First-principles data

Compound; Symmetry; Functional; Result
Y4BaSi5O17; P21/m, #11; r²SCAN; unit cell volume (54 atoms) 723.1 Å³
AcRhGe3; I4mm; r²SCAN; "unit cell volume 207.1 Å³; number of atoms in the cell 10"